rhombohedral ordered Si<sub>0.5</sub>Sn<sub>0.5</sub> (R-3m, no. 166) by DFT-r2SCAN -> lowest zone-center optical phonon frequency (negative if imaginary) 30.75 cm^-1
monoclinic C<sub>3</sub>Ge<sub>7</sub>Sn<sub>2</sub> (Cm, no. 8), neutral germanium vacancy (VGe) (site 1 of 7), 48-atom cell, from the pure elements by DFT-HSE06 (remark: doubtful: it includes the strain energy of another functional's geometry) -> energy of formation 2.34 eV
Mo4GaGeC2 (P-6m2) by DFT-r2SCAN -> Ge quadrupolar coupling constant C<sub>Q</sub> (absolute value) 69.1 MHz, highest Ge NQR frequency 11.5 MHz, V<sub>zz</sub>(C) 0.26 ×10²¹ V/m², η of the EFG at C 0.00
triclinic CaP<sub>3</sub> (calcium triphosphide) (P-1, no. 2) by DFT-r2SCAN -> Fermi-level density of states 0.004 per eV per atom
Na2LiIrH6 (P-3m1) by DFT-HSE06 -> calculated minimum direct band gap 4.63 eV, calculated fundamental gap including spin–orbit effects 4.27 eV, calculated minimum direct band gap with spin-orbit coupling 4.37 eV
2H-molybdenum disulphide (P6<sub>3</sub>/mmc, no. 194), native molybdenum interstitial (Mo<sub>i</sub>) by DD-RSH-CAM -> ZPL position for hole capture by a center of charge +1 0.82 eV, reorganization energy for hole capture by the q = +1 defect 0.05 eV, peak emission energy E<sub>em</sub> for hole capture at charge +1 (if radiative) 0.77 eV, PL FWHM (300 K, hole capture, initial charge +1) 0.12 eV
YScCu2Ga2 (P-3m1) by DFT-r2SCAN -> occupation n_4s per Ga atom 1.3, occupied Ga 4s band center relative to the Fermi level -6.61 eV, occupation n_4p per Ga atom 2.8, occupied Ga 4p band center relative to the Fermi level -2.25 eV
trigonal CaO<sub>6</sub>TeTi (P-31c, no. 163) by DFT-r2SCAN -> constant-volume specific heat capacity at 298 K 0.526 kJ/(kg K)
triclinic C<sub>6</sub>H<sub>7</sub>K<sub>2</sub>NO<sub>9</sub>S (P-1, no. 2) by r²SCAN+rVV10 shifted to the HSE06 gap -> calculated absorption onset relative to the band gap 0.01 eV, threshold energy for direct absorption of 10 per micrometer 2.90 eV, optical absorption coefficient for vertical transitions at a wavelength of 589 nm 0.00 per μm, theoretical maximum power conversion efficiency of a 0.5 μm thick solar cell from direct absorption 6.3 %
orthorhombic AlK<sub>2</sub>LiP<sub>2</sub> (Ibam, no. 72), lithium on the aluminum site (LiAl) by DFT-HSE06 (remark: further charges may be stable) -> ε(-1/-2) − E<sub>v</sub> 0.78 eV, E<sub>c</sub> − ε(-1/-2) 1.86 eV
K2SrNi(NO2)6 (Fm-3) by r²SCAN+U -> Pugh ratio (K/G) 2.03, longitudinal speed of sound 4.67 km/s, transverse sound velocity 2.55 km/s, average sound velocity 2.84 km/s, θ<sub>D</sub> 359 K, κ<sub>min</sub> 0.98 W/mK
1L-MgBr<sub>2</sub>/1L-Bi<sub>2</sub>Se<sub>3</sub> by r²SCAN+rVV10 with HSE06 band edges -> E<sub>c</sub>(top layer) - E<sub>c</sub>(bottom layer) 3.26 eV